First-principles data

r²SCAN+U run on CaMo3(BO3)4 (C2) finished: shear modulus = 55.1 GPa, Young's modulus = 149 GPa, Poisson ratio = 0.35, density = 4.27 g/cm³, hydrostatic bulk modulus = 158 GPa, universal anisotropy index = 2.6
r2SCAN run on Ta4WIr5 (P4/mmm) finished: shear modulus = 131 GPa, Young's modulus = 345 GPa, Poisson ratio = 0.31, density = 19.9 g/cm³, hydrostatic bulk modulus = 308 GPa, universal anisotropy index = 0.80